Computed values

BaO2 in Cmcm
functional: HSE06 hybrid DFT
remark: doubtful: it relaxed to a cell whose proportions differ from the given one's by over 8%
lowest optical phonon frequency at Γ (imaginary shown as negative): 93.63 1/cm